Computed values

Ti2Mn2Ir2AlGe (P-4m2) was studied in HSE06, where its cell volume per atom equals 13.3 Å3/atom.
Hf₃Ir₇Si₄ (hafnium iridium silicide) (C2/m) was studied in r2SCAN, where its product of resistivity and electron mean free path along the least favourable axis equals 31.3 ×10⁻¹⁶ Ω m².
Within r2SCAN, the interface of TiC(111) on 4H-SiC(0001) (remark: the cell has a built-in field; an idealized interface; this method failed its lab check on Si and Ge) is found to have an electron SBH of 1.07 eV and a hole barrier height of 1.53 eV.
SrNi₂(PO₄)₂ (P1̄) was studied in r2SCAN+U, where its antiferromagnetic transition temperature equals 6.7 K, its mean-field transition temperature TMF equals 18 K, its Curie–Weiss temperature equals -5.6 K, its magnon bandwidth equals 6.8 meV and its speed of the fastest magnons equals 1.8 km s⁻¹.
A (1̄11)-oriented surface of Rb₄KBaMg₈Ga₈(NO)F₄₈·2H₂O (P1) was studied in r2SCAN (remark: perhaps lowered by a distortion), where its surface energy σ equals 0.66 J/m2.
Within r2SCAN+rVV10, the tetragonal MoO₂ (001)/cubic antiperovskite Na₃OCl (100) interface (remark: this method failed a lab check: work of separation) is found to have a work of separation of 1.69 J/m2.
Interstitial S in Zn4P6N12S (I-43m) was studied in r2SCAN with HSE06 band edges, where its (2+/1+) charge transition level above the VBM equals 0.36 eV, its (2+/1+) charge transition level below the CBM equals 5.46 eV, its (1+/0) charge transition level above the VBM equals 1.41 eV, its donor ionization energy (1+/0) equals 4.42 eV, its acceptor ionization energy (0/1-) equals 4.07 eV and its (0/1-) charge transition level below the CBM equals 1.76 eV.
Ca₄Mg₃In₂ intermetallic (P3̄m1) was studied in r2SCAN, where its R(450 nm) equals 60 %, its R(550 nm) equals 59 %, its R(633 nm) equals 60 % and its R(650 nm) equals 61 %.
Cu₂Mg₂(PO₄)₂(OH)₂·5H₂O (C2/c) was studied in r2SCAN+rVV10, where its ΔE_hull equals 1 meV atom⁻¹, its E_coh equals 4.35 eV per atom and its crystallographic density Dx equals 2.85 g/cm^3. Measurements on Cu2Mg2(PO4)2(OH)2·5H2O (C2/c) find a density of 2.782 g/cm³ (nissonite, X-ray density).
TaNbAuC (tantalum niobium gold carbide) (R3m) was studied in r2SCAN, where its plasma energy ħω_p equals 4.95 eV, its Fermi-surface rms average of vF equals 4.66 ×10⁵ m/s, its interconnect figure of merit ρλ equals 9.80 ×10⁻¹⁶ Ω m², its lowest plasma frequency ωp equals 4.49 eV, its ħω_p (max) equals 5.16 eV and its resistivity–mean free path product along the best axis equals 8.88 ×10⁻¹⁶ Ω m².
Within r2SCAN+U, CaCo₂(P₂O₇)₂ (P1) is found to have an EFG tensor eigenvalue Vzz for Ca of -2.98 ×10²¹ V/m², a (Vxx − Vyy)/Vzz at the Ca site of 0.97, a magnitude of CQ(Ca) of 2.94 MHz and a highest nuclear quadrupole resonance frequency of calcium of 0.565 MHz.
Within r2SCAN, cubic double perovskite Ba₂YIrO₆ is found to have a modulus of the Ir atomic spin moment with SO coupling of 0.75 μ_B and a net spin magnetic moment including spin–orbit interaction of 1.76 μB per formula unit.
Within r2SCAN+rVV10, Ca₂Sn₂Bi intermetallic (P4/mbm) is found to have an ε″ (interband, 3 eV) of 13 and an ε″ (interband, 5 eV) of 5.7.
SrAg₂ZnAl intermetallic (Imm2) was studied in r2SCAN, where its single-crystal elastic constant C44 equals 19.8 GPa, its single-crystal elastic constant C55 equals 24.3 GPa and its single-crystal elastic constant C66 equals 13.9 GPa.
Within HSE06, a sheet of NbWS2Te2 (remark: doubtful: the cells may differ in a second way, such as a distortion that only some of them made, so their differences needn't come from the stated change) is found to have a N(E) within ~0.4 eV of EF of 0.414 states/eV per atom.
Within r2SCAN+rVV10, C13H9ClN4OS (P-1) is found to have a carbon 2p occupation number per atom of 2.6, a C 2p-band center vs. VBM (occupied states) of -5.06 eV, a hydrogen 1s occupation number per atom of 0.7, a H 1s-band center vs. VBM (occupied states) of -5.81 eV, an oxygen 2p occupation number per atom of 4.0 and an O 2p-band center vs. VBM (occupied states) of -6.14 eV.